Simulation summary

We ran r2SCAN on Co2 Si2 Th1 [No. 139] and found that its conventional cell volume is 156.5 Å³, its number of atoms in the cell is 10 and its volume per atom is 15.65 Å³. When B1 Cu2 In1 S4 [No. 82] is calculated with PET-OMAD-S (machine-learned potential), the cell volume (Z = 2) is 273.4 Å³ and the volume per atom is 17.09 Å³. We ran PBE on Ba2CaHf3O9 [Amm2] and found that its unit cell volume (Z = 2) is 435.9 Å³. We ran BEEF-vdW on K3Na2AgTe3 [Amm2] and found that its cell volume V is 609.2 Å³ and its number of atoms in the cell is 18. We ran r2SCAN on PbZrV2O8 [P-3m1] and found that its volume of the conventional unit cell (12 atoms) is 189.7 Å³ and its volume per atom is 15.81 Å³. We ran EAM (force field) on Ag8 Pt1 [No. 139] and found that its conventional cell volume is 297.9 Å³ and its number of atoms in the cell is 18. When Al [No. 225] is calculated with SevenNet-0 (machine-learned potential), the cell volume V (4 atoms) is 65.83 Å³. We ran PBE on Al2 La1 O6 Y1 [No. 31] and found that its unit cell volume is 217.2 Å³, its number of formula units Z is 2 and its volume per atom is 10.86 Å³.